First-principles data

Compound	Symmetry	Case	Method	Remark	Result
Be2GeSiAs4	I-4	holes	r2SCAN with spin–orbit coupling	The undoped crystal's own electrons and holes change the coefficient by 10 μV/K or more up to 10¹⁸ per cm³ at 900 K, and the second set's often at heavier doping and lower temperature too. Those values hang on the gap, and on giving electrons and holes the same relaxation time. r2SCAN usually makes a gap too narrow. HSE06 gives these bands a gap of 1.15 eV	thermoelectric power at 600 K and a carrier density of 1e+18 cm⁻³ 557 uV/K; thermoelectric power at 600 K and a carrier density of 1e+19 cm⁻³ 362 uV/K; thermoelectric power at 600 K and a carrier density of 1e+20 cm⁻³ 186 uV/K; thermoelectric power at 600 K and a carrier density of 1e+21 cm⁻³ 71 uV/K
KVO2(SeO4)·3H2O	P21, monoclinic	electrons in the conduction band	r2SCAN with spin–orbit coupling	-	thermoelectric power at 600 K and a carrier density of 1e+18 cm⁻³ -783 uV/K; thermoelectric power at 600 K and a carrier density of 1e+19 cm⁻³ -585 uV/K; thermoelectric power at 600 K and a carrier density of 1e+20 cm⁻³ -386 uV/K; thermoelectric power at 600 K and a carrier density of 1e+21 cm⁻³ -185 uV/K
InAs3O9	Cc	electrons	r2SCAN with spin–orbit coupling	-	thermoelectric power at 600 K and a carrier density of 1e+18 cm⁻³ -488 uV/K; thermoelectric power at 600 K and a carrier density of 1e+19 cm⁻³ -293 uV/K; thermoelectric power at 600 K and a carrier density of 1e+20 cm⁻³ -120 uV/K
Ca4SbAsO	I4mm	holes	r2SCAN with spin–orbit coupling	-	thermoelectric power at 600 K and a carrier density of 1e+18 cm⁻³ 538 uV/K; thermoelectric power at 600 K and a carrier density of 1e+19 cm⁻³ 344 uV/K; thermoelectric power at 600 K and a carrier density of 1e+20 cm⁻³ 177 uV/K; thermoelectric power at 600 K and a carrier density of 1e+21 cm⁻³ 65 uV/K
wurtzite BP	-	holes in the valence band	r2SCAN with spin–orbit coupling	-	thermoelectric power at 600 K and a carrier density of 1e+18 cm⁻³ 533 uV/K; thermoelectric power at 600 K and a carrier density of 1e+19 cm⁻³ 337 uV/K; thermoelectric power at 600 K and a carrier density of 1e+20 cm⁻³ 156 uV/K; thermoelectric power at 600 K and a carrier density of 1e+21 cm⁻³ 48 uV/K
LiLa2VO6	P-1	holes	HSE06 with spin–orbit coupling	-	thermoelectric power at 600 K and a carrier density of 1e+18 cm⁻³ 788 uV/K; thermoelectric power at 600 K and a carrier density of 1e+19 cm⁻³ 590 uV/K; thermoelectric power at 600 K and a carrier density of 1e+20 cm⁻³ 392 uV/K; thermoelectric power at 600 K and a carrier density of 1e+21 cm⁻³ 196 uV/K
Zr3Ni3Sb4	I-43d	electrons	r2SCAN with spin–orbit coupling	The undoped crystal's own electrons and holes change the coefficient by 10 μV/K or more up to 10¹⁹ per cm³ at 600 K and up to 10¹⁹ at 900 K, and the second set's often at heavier doping and lower temperature too. Those values hang on the gap, and on giving electrons and holes the same relaxation time. HSE06 gives these bands a gap of 0.55 eV	thermoelectric power at 600 K and a carrier density of 1e+18 cm⁻³ -304 uV/K; thermoelectric power at 600 K and a carrier density of 1e+19 cm⁻³ -342 uV/K; thermoelectric power at 600 K and a carrier density of 1e+20 cm⁻³ -170 uV/K; thermoelectric power at 600 K and a carrier density of 1e+21 cm⁻³ -63 uV/K
glaserite-type K3YV2O8	-	electrons in the conduction band	HSE06 with spin–orbit coupling	-	thermoelectric power at 600 K and a carrier density of 1e+18 cm⁻³ -709 uV/K; thermoelectric power at 600 K and a carrier density of 1e+19 cm⁻³ -511 uV/K; thermoelectric power at 600 K and a carrier density of 1e+20 cm⁻³ -316 uV/K; thermoelectric power at 600 K and a carrier density of 1e+21 cm⁻³ -140 uV/K
Cu2HgSnTe2S2	C2, monoclinic	electrons in the conduction band	HSE06 with spin–orbit coupling	-	thermoelectric power at 600 K and a carrier density of 1e+18 cm⁻³ -296 uV/K; thermoelectric power at 600 K and a carrier density of 1e+19 cm⁻³ -148 uV/K; thermoelectric power at 600 K and a carrier density of 1e+20 cm⁻³ -96 uV/K
YAG (Y3Al5O12)	Ia-3d	electrons	DFT-HSE06	-	thermoelectric power at 600 K and a carrier density of 1e+18 cm⁻³ -591 uV/K; thermoelectric power at 600 K and a carrier density of 1e+19 cm⁻³ -394 uV/K; thermoelectric power at 600 K and a carrier density of 1e+20 cm⁻³ -206 uV/K; thermoelectric power at 600 K and a carrier density of 1e+21 cm⁻³ -49 uV/K
LiB13C2	Imma, orthorhombic	holes in the valence band	r2SCAN with spin–orbit coupling	-	thermoelectric power at 600 K and a carrier density of 1e+18 cm⁻³ 624 uV/K; thermoelectric power at 600 K and a carrier density of 1e+19 cm⁻³ 427 uV/K; thermoelectric power at 600 K and a carrier density of 1e+20 cm⁻³ 236 uV/K; thermoelectric power at 600 K and a carrier density of 1e+21 cm⁻³ 120 uV/K
BaMg5Si3	Cmcm, orthorhombic	holes in the valence band	HSE06 with spin–orbit coupling	-	thermoelectric power at 600 K and a carrier density of 1e+18 cm⁻³ 8 uV/K; thermoelectric power at 600 K and a carrier density of 1e+19 cm⁻³ 52 uV/K; thermoelectric power at 600 K and a carrier density of 1e+20 cm⁻³ 155 uV/K; thermoelectric power at 600 K and a carrier density of 1e+21 cm⁻³ 59 uV/K
Ca5MgSe6	C2/m	holes	r2SCAN with spin–orbit coupling	-	thermoelectric power at 600 K and a carrier density of 1e+18 cm⁻³ 585 uV/K; thermoelectric power at 600 K and a carrier density of 1e+19 cm⁻³ 388 uV/K; thermoelectric power at 600 K and a carrier density of 1e+20 cm⁻³ 200 uV/K; thermoelectric power at 600 K and a carrier density of 1e+21 cm⁻³ 71 uV/K
Hg2ZnO3	Cmc21, orthorhombic	electrons in the conduction band	r2SCAN with spin–orbit coupling	The undoped crystal's own electrons and holes change the coefficient by 10 μV/K or more up to 10¹⁹ per cm³ at 300 K, up to 10²⁰ at 600 K and up to 10²⁰ at 900 K, and the second set's often at heavier doping and lower temperature too. Those values hang on the gap, and on giving electrons and holes the same relaxation time. r2SCAN usually makes a gap too narrow. HSE06 gives these bands a gap of 0.08 eV	thermoelectric power at 600 K and a carrier density of 1e+18 cm⁻³ -62 uV/K; thermoelectric power at 600 K and a carrier density of 1e+19 cm⁻³ -72 uV/K; thermoelectric power at 600 K and a carrier density of 1e+20 cm⁻³ -107 uV/K
La2Ta2O7F2	C2/m	holes	r2SCAN with spin–orbit coupling	-	thermoelectric power at 600 K and a carrier density of 1e+18 cm⁻³ 738 uV/K; thermoelectric power at 600 K and a carrier density of 1e+19 cm⁻³ 539 uV/K; thermoelectric power at 600 K and a carrier density of 1e+20 cm⁻³ 340 uV/K; thermoelectric power at 600 K and a carrier density of 1e+21 cm⁻³ 140 uV/K
GaH2P3O10·2H2O	P2/c, monoclinic	holes in the valence band	r2SCAN with spin–orbit coupling	The holes are so heavy that they may hop rather than move in bands, which the calculation assumes	thermoelectric power at 600 K and a carrier density of 1e+18 cm⁻³ 758 uV/K; thermoelectric power at 600 K and a carrier density of 1e+19 cm⁻³ 559 uV/K; thermoelectric power at 600 K and a carrier density of 1e+20 cm⁻³ 360 uV/K; thermoelectric power at 600 K and a carrier density of 1e+21 cm⁻³ 161 uV/K
Bi2SnSe4	R-3m, rhombohedral	holes in the valence band	r2SCAN with spin–orbit coupling	The undoped crystal's own electrons and holes change the coefficient by 10 μV/K or more up to 10¹⁹ per cm³ at 300 K, up to 10²⁰ at 600 K and up to 10²⁰ at 900 K, and the second set's often at heavier doping and lower temperature too. Those values hang on the gap, and on giving electrons and holes the same relaxation time. r2SCAN usually makes a gap too narrow. HSE06 gives these bands a gap of 0.20 eV	thermoelectric power at 600 K and a carrier density of 1e+18 cm⁻³ 64 uV/K; thermoelectric power at 600 K and a carrier density of 1e+19 cm⁻³ 156 uV/K; thermoelectric power at 600 K and a carrier density of 1e+20 cm⁻³ 281 uV/K; thermoelectric power at 600 K and a carrier density of 1e+21 cm⁻³ 131 uV/K
La3PtGa5O14	P321, trigonal	electrons in the conduction band	HSE06 with spin–orbit coupling	The electrons are so heavy that they may hop rather than move in bands, which the calculation assumes	thermoelectric power at 600 K and a carrier density of 1e+18 cm⁻³ -772 uV/K; thermoelectric power at 600 K and a carrier density of 1e+19 cm⁻³ -574 uV/K; thermoelectric power at 600 K and a carrier density of 1e+20 cm⁻³ -376 uV/K; thermoelectric power at 600 K and a carrier density of 1e+21 cm⁻³ -181 uV/K
Ca2BiGaO6	P21/c, monoclinic	electrons in the conduction band	HSE06 with spin–orbit coupling	-	thermoelectric power at 600 K and a carrier density of 1e+18 cm⁻³ -501 uV/K; thermoelectric power at 600 K and a carrier density of 1e+19 cm⁻³ -305 uV/K; thermoelectric power at 600 K and a carrier density of 1e+20 cm⁻³ -131 uV/K
Ru2ZrSi	Fm-3m, cubic	electrons in the conduction band	r2SCAN with spin–orbit coupling	The undoped crystal's own electrons and holes change the coefficient by 10 μV/K or more up to 10¹⁹ per cm³ at 600 K and up to 10²⁰ at 900 K, and the second set's often at heavier doping and lower temperature too. Those values, of which some even have their sign reversed, hang on the gap, and on giving electrons and holes the same relaxation time. HSE06 gives these bands a gap of 0.89 eV	thermoelectric power at 600 K and a carrier density of 1e+18 cm⁻³ 102 uV/K; thermoelectric power at 600 K and a carrier density of 1e+19 cm⁻³ -358 uV/K; thermoelectric power at 600 K and a carrier density of 1e+20 cm⁻³ -349 uV/K; thermoelectric power at 600 K and a carrier density of 1e+21 cm⁻³ -163 uV/K
LuTa3O9	P21/m	electrons	HSE06 with spin–orbit coupling	-	thermoelectric power at 600 K and a carrier density of 1e+18 cm⁻³ -690 uV/K; thermoelectric power at 600 K and a carrier density of 1e+19 cm⁻³ -492 uV/K; thermoelectric power at 600 K and a carrier density of 1e+20 cm⁻³ -298 uV/K; thermoelectric power at 600 K and a carrier density of 1e+21 cm⁻³ -122 uV/K
CaScAlSiO6	C2	electrons	r2SCAN with spin–orbit coupling	-	thermoelectric power at 600 K and a carrier density of 1e+18 cm⁻³ -785 uV/K; thermoelectric power at 600 K and a carrier density of 1e+19 cm⁻³ -587 uV/K; thermoelectric power at 600 K and a carrier density of 1e+20 cm⁻³ -388 uV/K; thermoelectric power at 600 K and a carrier density of 1e+21 cm⁻³ -190 uV/K
hydrohalite (NaCl·2H2O)	-	holes in the valence band	HSE06 with spin–orbit coupling	The holes are so heavy that they may hop rather than move in bands, which the calculation assumes	thermoelectric power at 600 K and a carrier density of 1e+18 cm⁻³ 848 uV/K; thermoelectric power at 600 K and a carrier density of 1e+19 cm⁻³ 650 uV/K; thermoelectric power at 600 K and a carrier density of 1e+20 cm⁻³ 452 uV/K; thermoelectric power at 600 K and a carrier density of 1e+21 cm⁻³ 254 uV/K
Sr2CrN3	P-1, triclinic	electrons in the conduction band	r2SCAN with spin–orbit coupling	The undoped crystal's own electrons and holes change the coefficient by 10 μV/K or more up to 10¹⁹ per cm³ at 900 K, and the second set's often at heavier doping and lower temperature too. Those values hang on the gap, and on giving electrons and holes the same relaxation time. r2SCAN usually makes a gap too narrow. HSE06 gives these bands a gap of 1.94 eV	thermoelectric power at 600 K and a carrier density of 1e+18 cm⁻³ -699 uV/K; thermoelectric power at 600 K and a carrier density of 1e+19 cm⁻³ -506 uV/K; thermoelectric power at 600 K and a carrier density of 1e+20 cm⁻³ -308 uV/K; thermoelectric power at 600 K and a carrier density of 1e+21 cm⁻³ -123 uV/K
Rb4Mg3H10	Cmce, orthorhombic	holes in the valence band	HSE06 with spin–orbit coupling	-	thermoelectric power at 600 K and a carrier density of 1e+18 cm⁻³ 715 uV/K; thermoelectric power at 600 K and a carrier density of 1e+19 cm⁻³ 517 uV/K; thermoelectric power at 600 K and a carrier density of 1e+20 cm⁻³ 320 uV/K; thermoelectric power at 600 K and a carrier density of 1e+21 cm⁻³ 136 uV/K
berlinite (AlPO4)	P3121	holes	HSE06 with spin–orbit coupling	The holes are so heavy that they may hop rather than move in bands, which the calculation assumes	thermoelectric power at 600 K and a carrier density of 1e+18 cm⁻³ 836 uV/K; thermoelectric power at 600 K and a carrier density of 1e+19 cm⁻³ 638 uV/K; thermoelectric power at 600 K and a carrier density of 1e+20 cm⁻³ 439 uV/K; thermoelectric power at 600 K and a carrier density of 1e+21 cm⁻³ 242 uV/K
Sr2CaTeO6	P21/c	holes	HSE06 with spin–orbit coupling	The holes are so heavy that they may hop rather than move in bands, which the calculation assumes	thermoelectric power at 600 K and a carrier density of 1e+18 cm⁻³ 855 uV/K; thermoelectric power at 600 K and a carrier density of 1e+19 cm⁻³ 657 uV/K; thermoelectric power at 600 K and a carrier density of 1e+20 cm⁻³ 459 uV/K; thermoelectric power at 600 K and a carrier density of 1e+21 cm⁻³ 262 uV/K
Te2SeO7	Pmn21, orthorhombic	holes in the valence band	r2SCAN with spin–orbit coupling	-	thermoelectric power at 600 K and a carrier density of 1e+18 cm⁻³ 663 uV/K; thermoelectric power at 600 K and a carrier density of 1e+19 cm⁻³ 465 uV/K; thermoelectric power at 600 K and a carrier density of 1e+20 cm⁻³ 270 uV/K; thermoelectric power at 600 K and a carrier density of 1e+21 cm⁻³ 94 uV/K
NaAuO2	Cmcm, orthorhombic	holes in the valence band	r2SCAN with spin–orbit coupling	-	thermoelectric power at 600 K and a carrier density of 1e+18 cm⁻³ 759 uV/K; thermoelectric power at 600 K and a carrier density of 1e+19 cm⁻³ 561 uV/K; thermoelectric power at 600 K and a carrier density of 1e+20 cm⁻³ 365 uV/K; thermoelectric power at 600 K and a carrier density of 1e+21 cm⁻³ 186 uV/K
CoAuS2	R-3m, rhombohedral	holes in the valence band	r2SCAN with spin–orbit coupling	The undoped crystal's own electrons and holes change the coefficient by 10 μV/K or more up to 10¹⁹ per cm³ at 600 K and up to 10²⁰ at 900 K, and the second set's often at heavier doping and lower temperature too. Those values, of which some even have their sign reversed, hang on the gap, and on giving electrons and holes the same relaxation time. r2SCAN usually makes a gap too narrow. HSE06 gives these bands a gap of 1.19 eV	thermoelectric power at 600 K and a carrier density of 1e+18 cm⁻³ -40 uV/K; thermoelectric power at 600 K and a carrier density of 1e+19 cm⁻³ 379 uV/K; thermoelectric power at 600 K and a carrier density of 1e+20 cm⁻³ 239 uV/K; thermoelectric power at 600 K and a carrier density of 1e+21 cm⁻³ 101 uV/K
Bi6WO12	R-3, rhombohedral	holes in the valence band	HSE06 with spin–orbit coupling	-	thermoelectric power at 600 K and a carrier density of 1e+18 cm⁻³ 656 uV/K; thermoelectric power at 600 K and a carrier density of 1e+19 cm⁻³ 458 uV/K; thermoelectric power at 600 K and a carrier density of 1e+20 cm⁻³ 268 uV/K; thermoelectric power at 600 K and a carrier density of 1e+21 cm⁻³ 110 uV/K
In3GeO6	Cmc21, orthorhombic	holes in the valence band	r2SCAN with spin–orbit coupling	The undoped crystal's own electrons and holes change the coefficient by 10 μV/K or more up to 10²¹ per cm³ at 300 K, up to 10²¹ at 600 K and up to 10²¹ at 900 K, and the second set's often at heavier doping and lower temperature too. Those values, of which some even have their sign reversed, hang on the overlap, and on giving electrons and holes the same relaxation time. r2SCAN can close a real gap. HSE06 gives these bands no gap	thermoelectric power at 600 K and a carrier density of 1e+18 cm⁻³ -1 uV/K; thermoelectric power at 600 K and a carrier density of 1e+19 cm⁻³ -1 uV/K; thermoelectric power at 600 K and a carrier density of 1e+20 cm⁻³ -2 uV/K; thermoelectric power at 600 K and a carrier density of 1e+21 cm⁻³ -5 uV/K